Simulation summary

Formula	Symmetry	Theory	Result
BiIn$_6$La	#65	r2SCAN	imaginary dielectric function ε$_2$ (interband only) at 0.5 eV 166; imaginary dielectric function ε$_2$ (interband only) at 0.75 eV 80; imaginary dielectric function ε$_2$ (interband only) at 1 eV 63; imaginary dielectric function ε$_2$ (interband only) at 1.25 eV 43; imaginary dielectric function ε$_2$ (interband only) at 1.5 eV 33; imaginary dielectric function ε$_2$ (interband only) at 2 eV 19
RuHfSc$_4$	#123	r2SCAN	imaginary dielectric function ε$_2$ (interband only) at 0.5 eV 73; imaginary dielectric function ε$_2$ (interband only) at 0.75 eV 52; imaginary dielectric function ε$_2$ (interband only) at 1 eV 32; imaginary dielectric function ε$_2$ (interband only) at 1.25 eV 32; imaginary dielectric function ε$_2$ (interband only) at 1.5 eV 23; imaginary dielectric function ε$_2$ (interband only) at 2 eV 13
Zr$_8$C$_4$ON$_3$	#166	r2SCAN	imaginary dielectric function ε$_2$ (interband only) at 3 eV 4.4; imaginary dielectric function ε$_2$ (interband only) at 5 eV 7.9
AgCuPtMg$_3$Y$_3$	#174	r2SCAN	imaginary dielectric function ε$_2$ (interband only) at 3 eV 7.6; imaginary dielectric function ε$_2$ (interband only) at 5 eV 6.3
VCrPt2	P4/mmm	r2SCAN	imaginary dielectric function ε$_2$ (interband only) at 0.5 eV 32; imaginary dielectric function ε$_2$ (interband only) at 0.75 eV 30; imaginary dielectric function ε$_2$ (interband only) at 1 eV 35; imaginary dielectric function ε$_2$ (interband only) at 1.25 eV 34; imaginary dielectric function ε$_2$ (interband only) at 1.5 eV 32; imaginary dielectric function ε$_2$ (interband only) at 2 eV 29
MgLaCa	#107	r2SCAN	imaginary dielectric function ε$_2$ (interband only) at 0.5 eV 64; imaginary dielectric function ε$_2$ (interband only) at 0.75 eV 73; imaginary dielectric function ε$_2$ (interband only) at 1 eV 40; imaginary dielectric function ε$_2$ (interband only) at 1.25 eV 27; imaginary dielectric function ε$_2$ (interband only) at 1.5 eV 21; imaginary dielectric function ε$_2$ (interband only) at 2 eV 12
B20 cobalt monosilicide	#198	r2SCAN	imaginary dielectric function ε$_2$ (interband only) at 0.5 eV 28; imaginary dielectric function ε$_2$ (interband only) at 0.75 eV 53; imaginary dielectric function ε$_2$ (interband only) at 1 eV 29; imaginary dielectric function ε$_2$ (interband only) at 1.25 eV 12; imaginary dielectric function ε$_2$ (interband only) at 1.5 eV 12; imaginary dielectric function ε$_2$ (interband only) at 2 eV 13
AlGa$_3$Zn$_2$	#11	r2SCAN	imaginary dielectric function ε$_2$ (interband only) at 3 eV 16; imaginary dielectric function ε$_2$ (interband only) at 5 eV 3.0
GaIn$_8$Mg$_2$	#123	r2SCAN	imaginary dielectric function ε$_2$ (interband only) at 3 eV 5.3; imaginary dielectric function ε$_2$ (interband only) at 5 eV 1.1
Ru2MoAl	P4/mmm	r2SCAN	imaginary dielectric function ε$_2$ (interband only) at 3 eV 26; imaginary dielectric function ε$_2$ (interband only) at 5 eV 10
SrAu$_5$Si$_2$Bi	#123	r2SCAN	imaginary dielectric function ε$_2$ (interband only) at 0.5 eV 35; imaginary dielectric function ε$_2$ (interband only) at 0.75 eV 25; imaginary dielectric function ε$_2$ (interband only) at 1 eV 13; imaginary dielectric function ε$_2$ (interband only) at 1.25 eV 12; imaginary dielectric function ε$_2$ (interband only) at 1.5 eV 18; imaginary dielectric function ε$_2$ (interband only) at 2 eV 29
Mg$_6$Y$_2$La	#191	r2SCAN	imaginary dielectric function ε$_2$ (interband only) at 0.5 eV 67; imaginary dielectric function ε$_2$ (interband only) at 0.75 eV 57; imaginary dielectric function ε$_2$ (interband only) at 1 eV 45; imaginary dielectric function ε$_2$ (interband only) at 1.25 eV 28; imaginary dielectric function ε$_2$ (interband only) at 1.5 eV 21; imaginary dielectric function ε$_2$ (interband only) at 2 eV 16
Ni$_3$MnMg$_2$	#194	r2SCAN	imaginary dielectric function ε$_2$ (interband only) at 0.5 eV 70; imaginary dielectric function ε$_2$ (interband only) at 0.75 eV 49; imaginary dielectric function ε$_2$ (interband only) at 1 eV 33; imaginary dielectric function ε$_2$ (interband only) at 1.25 eV 29; imaginary dielectric function ε$_2$ (interband only) at 1.5 eV 26; imaginary dielectric function ε$_2$ (interband only) at 2 eV 19
Zn$_4$Au$_3$	#71	r2SCAN	imaginary dielectric function ε$_2$ (interband only) at 3 eV 8.8; imaginary dielectric function ε$_2$ (interband only) at 5 eV 3.8
OsAmBa$_2$O$_6$	#225	r2SCAN	imaginary dielectric function ε$_2$ (interband only) at 0.5 eV 6.4; imaginary dielectric function ε$_2$ (interband only) at 0.75 eV 4.7; imaginary dielectric function ε$_2$ (interband only) at 1 eV 4.2; imaginary dielectric function ε$_2$ (interband only) at 1.25 eV 5.0; imaginary dielectric function ε$_2$ (interband only) at 1.5 eV 6.1; imaginary dielectric function ε$_2$ (interband only) at 2 eV 1.2
LiPd2Sn2	P-3m1	r2SCAN	imaginary dielectric function ε$_2$ (interband only) at 3 eV 11; imaginary dielectric function ε$_2$ (interband only) at 5 eV 6.8